DFT results

At the r2SCAN+rVV10 with HSE06 band edges level, 1L-PtS2 in contact with Ni(100) (remark: this method failed a lab check: a barrier's change between two contacts, against spectra) shows an n-type SBH of 1.209 eV and a p-type SBH of 1.441 eV. At the r2SCAN with HSE06 band edges level, C incorporated on the P sublattice in Zn2Sn2AsP3 (C2, monoclinic) (2b lattice site, (x, y, z) = (0, 0.78, 0.5), growth limit where this defect forms most easily) shows a formation energy for EF in the middle of the band gap of 2.24 eV. At the PBEsol level, KV2Br6 (P-31m, trigonal) (NSP calculation) shows an atomic volume of 28.7 A^3/atom. According to r²SCAN, K2Na4Be2O5 (P42/mnm) (remark: without LO-TO splitting) has an ω_max(Γ) of 1007 cm^-1. According to r2SCAN+rVV10 and r2SCAN, Mg4Te3S (Pmn21) has a Raman shift Δν̃ of the most intense peak of 300 cm^-1, an area percentage of the strongest Raman peak of 56, a scattering efficiency per unit path length and solid angle of the strongest Raman peak of 160 ×10⁻⁹ per cm per sr, a spectrally integrated Raman efficiency (all bands) of 280 ×10⁻⁹ per cm per sr and a Tr(ε∞)/3 of 4.77. According to r2SCAN+D4, Si2CN4 (Aea2, orthorhombic) ((001) plane strained biaxially by +1%) (remark: without LO-TO splitting) has an ω_max(Γ) of 2307 cm^-1. According to r²SCAN, K4Ru(NO2)6(10-14) surface (R-3, rhombohedral) (top layer O, then O, K (out of KN), N (out of KN), O and K) has an out-of-plane displacement of outer oxygen atoms (positive away from the slab centre) of -0.06 Å. According to r²SCAN, Er2CoSi2 (C2/m, monoclinic) has a ħω_p (intraband, unscreened) of 1.69 eV, a smallest eigenvalue of the unscreened plasma frequency tensor of 1.12 eV, a lowest-energy plasmon of 16.38 eV, a solar absorptance at zero transmittance of 51 %, a visible light transmittance of a 10 nm film of 30 % and a hyperbolic bandwidth of 0.00 eV. At the r²SCAN level, Sr2Ca4As3F2 (I4/mmm, tetragonal) shows a partial DOS of Sr 4d states at EF per eV and Sr atom of 0.35, a partial DOS of Ca 3d states at EF per eV and Ca atom of 0.53, a partial DOS of As 4s states at EF per eV and As atom of 0.003, a partial DOS of As 4p states at EF per eV and As atom of 0.036 and a partial DOS of F 2p states at EF per eV and F atom of 0.017. At the r²SCAN level, Na2GeO3 (Cmc2_1, orthorhombic) shows a barrier height for polarisation switching, upper bound of 79.1 meV atom⁻¹, a polar well depth ΔE per atom (upper bound) of 79.1 meV atom⁻¹ and a nonpolar reference energy per atom above the polar state of 79.1 meV atom⁻¹. According to r2SCAN with HSE06 band edges, O vacancy in Ba2ScSbO6 (Fm-3m) (remark: further charges may be stable) has a zero-phonon line for electron capture in charge state +1 of 2.90 eV, a reorganisation energy λ for electron capture by a centre of charge +1 of 1.15 eV, an avg. phonon energy (e⁻ capture at q = +1) of 61 meV, a lower bound on the electron–phonon coupling strength (Huang–Rhys S) for electron capture at defect charge +1 of 18.8, a classical ΔEb for nonradiative electron capture at charge +1 of 0.66 eV and a free-to-bound emission peak (radiative electron capture, initial q = +1) of 1.75 eV. At the r²SCAN level, ScGaO3 (Pna2_1, orthorhombic) shows a magnetic moment of 0.00 μB/atom. At the r²SCAN level, SrCaCuSi3 (Fmmm, orthorhombic) shows a formation enthalpy of -0.56 eV/atom. At the r²SCAN level, a hole trapped by its own lattice distortion in Ba2Nb2O7 (Cmc2_1, orthorhombic) shows a self-trapping energy of 0.69 eV, a trap level above the valence band edge of 1.92 eV and a lattice deformation energy of 1.23 eV. According to r²SCAN, ScAl3C3 (P6_3/mmc, hexagonal) has an elastic stiffness C11 of 395 GPa, an elastic stiffness C12 of 105 GPa, an elastic stiffness C13 of 69.1 GPa, an elastic stiffness C33 of 332 GPa and an elastic stiffness C44 of 159 GPa. According to r²SCAN, interstitial hydrogen segregated at the MoSi2(110)/Si(111) interface (areal density 1.95 × 10¹⁴ cm⁻²) (remark: the contact is strongly strained; an idealized interface; this method failed its lab check) has an energy of the interstitial configuration in the interior of silicon, measured from the primary interface site of 1.58 eV, a ΔE (interface interstitial minus main interface site) of 0.00 eV and a relative energy of an interstitial in the bulk of MoSi2 (main interface site as zero) of 1.32 eV.